Calculated properties

r2SCAN run on Ge₂Na₄Se₆Yb [C2] finished: mean atomic volume = 25.0 Å^3/atom
PET-OMat-S (machine-learned potential) run on BiLu₂O₂ [I4/mmm], at 16 GPa finished: mean atomic volume = 16.4 Å^3/atom
WC run on Ta₄W₅ [P-3m1] finished: mean atomic volume = 16.5 Å^3/atom
LDA run on F₆ScY [Fm-3m] finished: mean atomic volume = 17.6 Å^3/atom